Computed values

Zr₂FeIr₉ (P4/mmm) by DFT-r2SCAN => unscreened plasma frequency 4.86 eV, rms electron group velocity at EF 4.47 ×10⁵ m/s, electrical resistivity times electron MFP 10.4 ×10⁻¹⁶ Ω m², ωp,min 4.22 eV, maximum plasma frequency 5.15 eV, resistivity–mean free path product along the best axis 9.30 ×10⁻¹⁶ Ω m²
Sc₅S₆ (C2/m) by DFT-PBEsol => near-Fermi-level density of states (DOS, window half-width ≈ 0.4 eV) 0.386 states/eV per atom, Hill-averaged shear modulus GH 59.91 GPa, VRH-averaged elastic modulus E 146.6 GPa, Voigt-Reuss-Hill Poisson ratio ν_VRH 0.224, longitudinal sound velocity vl (polycrystalline) 6.992 km s⁻¹, transverse sound velocity vt of the polycrystalline aggregate 4.172 km s⁻¹